First-principles data

| Crystal | Symmetry | Theory | Remark | Net moment [μB/formula unit] |
|---|---|---|---|---|
| monoclinic BiSc₂S₃Br₃ | P2₁/m | r2SCAN+rVV10 | - | 0.00 |
| monoclinic NaSbSe₂ | P2₁/c | DFT (r2SCAN) | - | 0.00 |
| MnNiSi | Pnma | optB88-vdW | - | 2.66 |
| cubic VO | - | vdW-DF-cx | in its own antiferromagnetic order | 0.00 |
| tetragonal Mn₄Co₂SnSi | P4̄m2 | DFT-PBEsol | doubtful; another spin order may be lower | 5.99 |
| rhombohedral HfZrN₂ | R3̄m | DFT-PBEsol | - | 0.00 |
| monoclinic BiGaO₃ | Cm | vdW-DF3-opt2 | - | 0.00 |
| monoclinic Y₂Mg₇S₁₀ | Cm | hybrid DFT (HSE06) | - | 0.00 |
| orthorhombic Ti₃C | Pbcn | DFT (r2SCAN) | - | 0.00 |
| orthorhombic K₂FeNiF₆ | Pbam | DFT (r2SCAN) | - | 0.00 |
| triclinic Hg₁₁MoTe₄S₈ | P1 | r2SCAN+rVV10 | - | 0.00 |
| Li2PdO2 | Immm | DFT (r2SCAN) | - | 0.00 |
| rhombohedral RbKAu₅ | R3̄m | DFT (r2SCAN) | - | 0.00 |
| tetragonal Ba₃CaSr₂Fe₂O₁₂ | P4̄ | DFT (r2SCAN) | doubtful; another spin order may be lower | 8.00 |
| Cs₃Bi₂Br₉ perovskite | - | DFT (r2SCAN) | - | 0.00 |
| tetragonal TaFePd₆ | P4/mmm | DFT (r2SCAN) | - | 0.00 |
| trigonal Co₂Ni | P3̄m1 | DFT (r2SCAN) | - | 4.31 |
| rhombohedral AsCl₅ | R3̄m | r2SCAN+D4 | - | 0.00 |
| tetragonal MoMnAs | P4/nmm | DFT (r2SCAN) | - | 0.00 |
| orthorhombic WIr₂Co | Amm2 | DFT (LDA) | - | 0.13 |
| monoclinic Ag₃MoCl₇ | Cm | r2SCAN+U+rVV10 | - | 2.00 |
| tetragonal Sc₂CO | P4/mmm | DFT (r2SCAN) | - | 0.00 |
| rhombohedral perovskite CsGeBr₃ | - | DFT (r2SCAN) | - | 0.00 |
| orthorhombic BaZn₂ | Imma | DFT (r2SCAN) | - | 0.00 |